DFT results

## CuAu-ordered copper aluminum selenide in No. 115
r2SCAN+rVV10 results
nearest neighbours (Al–Se): 2.46 Å
nearest neighbours (Cu–Se): 2.46 Å

## Ga2Te3 in Cc
HSE06 with spin–orbit coupling results
undoped conductivity over relaxation time (600 K): 6.6e-05 ×10¹⁸ per Ω m s
undoped conductivity over relaxation time (900 K): 0.0057 ×10¹⁸ per Ω m s